Calculated properties

crystal, space group, functional, energy above hull [meV/atom], cohesive energy [eV/atom], states at Fermi level [per eV per atom], unenhanced Sommerfeld coefficient [mJ/(mol K²)], density [g/cm³], formation energy with spin-orbit coupling [eV/atom]
triclinic Sr8AuZn2, "P-1, #2", r2SCAN, 54, 2.07, 0.86, 22.3, 3.45, -0.184